Formula	Space group	System	Functional	Remark	Result	lab value
Ba3GeO5	I4/mcm	-	DFT (r2SCAN)	-	energy above hull 0.0 meV/atom; cohesive energy 5.42 eV/atom; density 6.02 g/cm³	Ba3GeO5 (tetragonal): density 5.79 g/cm³
Al5Sb3As2	Cm	+1.5% biaxial strain in the (001) plane	DFT (PBEsol)	-	energy relative to the unstrained cell 3.783 meV/atom; mean in-plane stress, positive in tension 1.505 GPa	-
Br6HgLi2Pb	R3	-	r²SCAN+rVV10	-	energy above hull 43 meV/atom; cohesive energy 2.73 eV/atom; density 5.46 g/cm³; formation energy with spin-orbit coupling -1.098 eV/atom	-
YWB4	Pbam	-	hybrid DFT (HSE06)	-	computed band gap 0.4 eV	-
rhombohedral BaTiO3(11-20) on tetragonal GeO2(110)	-	-	r²SCAN+rVV10 with HSE06 band edges	-	valence offset (film less substrate) 0.562 eV; conduction offset (film less substrate) 0.479 eV	-
Ca2PtSnO6	P21/c	interstitial O, in the growth that favours it most	r²SCAN with HSE06 band edges	further charges may be stable	formation energy with Fermi level at valence band top (charge 0) 2.96 eV; formation energy with Fermi level at valence band top (charge -1) 5.68 eV; formation energy with Fermi level at valence band top (charge -2) 8.58 eV	-
BaCaO6SrW	P-1	electron transport	HSE06 + spin-orbit coupling	-	highest power factor over relaxation time (300 K) 14 ×10¹⁰ W/(m K² s); highest power factor over relaxation time (600 K) 36 ×10¹⁰ W/(m K² s); highest power factor over relaxation time (900 K) 50 ×10¹⁰ W/(m K² s)	-
Ag2CuPS4	I-4	(112) surface, ending in S over Ag2CuP, from the bulk band edges	hybrid DFT (HSE06)	-	surface ionization energy 6.6 eV	-
(101)-oriented Al6O12Te surface	P-1	-	DFT (r2SCAN)	may be polar	surface energy 1.7 J/m²	-
OCl2	I41/amd	at 0.5 GPa	HSE06+D3	-	lattice constant a 7.688 Å; lattice constant c 9.503 Å; density 2.055 g/cm³; mean distance to the nearest neighbour 1.680 Å; shortest distance from O to its first shell of neighbours 1.680 Å; longest distance from O to its first shell of neighbours 1.680 Å	-
(10-10)-oriented GaRuU surface	P-62m	17.4 Å film	BEEF-vdW	-	net moment 0.7 μB per atom	-
CdCu2GeS3Te	Cm	Sb_{Ge}, in the growth that favours it most	r²SCAN with HSE06 band edges	-	formation energy with Fermi level in mid gap 1.37 eV	-
Sc4GeS3	I4/mmm	(101) surface, ending in half a plane of ScS over ScS and ScGe	DFT (r2SCAN)	-	work function 2.8 eV	-
CuRh2O4	I41/amd	-	DFT (r2SCAN)	-	net moment 0.1 μB per atom	-
DyMoO4F	P21/c	at 600 K	DFT (r2SCAN)	-	frequency below which heat is carried in 100 nm grains (50%) 55 cm-1; frequency below which heat is carried in 100 nm grains (90%) 776 cm-1	-
Cl6InNaSr	P-31c	-	r²SCAN + spin-orbit coupling	-	valence spin splitting 0.00 meV; valence spin splitting coefficient α 0.00 eV Å; conduction spin splitting 0.00 meV; conduction spin splitting coefficient α 0.00 eV Å	-
Ru3Si	P4/mmm	-	DFT (r2SCAN)	-	energy of formation -0.3 eV per atom	-
Bi2MgO6Pd	P21/c	at 300 K	DFT (r2SCAN)	-	median free path (heat carriers) 44 nm; median speed (heat carriers) 2.3 km/s; median lifetime (heat carriers) 17 ps	-
Y2LuAlO	P4/mmm	at 15 GPa	r²SCAN+rVV10	-	density of states within about 0.2 eV of the Fermi level 0.472 states/eV per atom	-
(110)-oriented BCuSe2 surface	C2/m	top layer half a plane of Cu, then B	DFT (r2SCAN)	-	tensile surface stress averaged over directions 0.5 N/m	-
Nb3Ga/Ge(111) Schottky junction	-	-	DFT (r2SCAN)	-	interface energy 0.45 J/m²	-
low-temperature tetragonal La2NiO4	-	-	r²SCAN+U	-	mean electron mass 0.85 electron masses	-
HgNiO6Pu	C2/c	-	hybrid DFT (HSE06)	-	computed band gap 2.3 eV	-
GaInSr	P3m1	-	PET-MAD-S 1.6 (machine-learned potential)	doubtful: it relaxed to a cell whose proportions differ from the given one's by over 8%	lowest optical phonon at the zone centre (negative if imaginary) 60.05 cm⁻¹	-
BrCsHI	Pm	-	DFT (PBEsol)	without LO-TO splitting	top optical phonon 937 cm⁻¹	-
FeSi-type rhodium monosilicide	-	electron transport	r²SCAN + spin-orbit coupling	The undoped crystal's own electrons and holes change the coefficient by 10 μV/K or more up to 10²⁰ per cm³ at 300 K, up to 10²¹ at 600 K and up to 10²¹ at 900 K, and the second set's often at heavier doping and lower temperature too. Those values, of which some even have their sign reversed, hang on the overlap, and on giving electrons and holes the same relaxation time. HSE06 gives these bands no gap	Seebeck coefficient at 600 K (doping 1e+18 per cm³) 23 μV/K; Seebeck coefficient at 600 K (doping 1e+19 per cm³) 22 μV/K; Seebeck coefficient at 600 K (doping 1e+20 per cm³) 17 μV/K; Seebeck coefficient at 600 K (doping 1e+21 per cm³) -34 μV/K	-
LuCrO3 (lutetium chromite)	Pnma	-	r²SCAN+U	-	rms displacement along one axis at 0 K (Lu) 0.030 Å; rms displacement along one axis at 0 K (Cr) 0.034 Å; rms displacement along one axis at 0 K (O) 0.052 Å	-
Ag2As2Cs2Hg	C2/m	-	hybrid DFT (HSE06)	-	computed band gap 2.2 eV	-
AlGaZn4	Pmmm	-	DFT (r2SCAN)	-	volume 15 Å³ per atom	-
Re(0001)/SrO-terminated cubic perovskite-structured SrTiO3(001) stack	-	-	r²SCAN+rVV10 with HSE06 band edges	the interface didn't stay intact	electron barrier 0.25 eV	-
SrB2O4 (strontium metaborate)	Pbcn	Ge_{B}	r²SCAN with HSE06 band edges	further charges may be stable	zero phonon line (electron capture at charge +1) 3.60 eV; relaxation energy (electron capture at charge +1) 2.93 eV; mean phonon energy (electron capture at charge +1) 39 meV; lower bound on the Huang Rhys factor (electron capture at charge +1) 74.3; classical barrier to nonradiative capture (electron capture at charge +1) 0.04 eV	-
(001)-oriented KPtS4V surface	P42/mnm	-	r²SCAN+rVV10	-	surface ionization energy 4.3 eV	-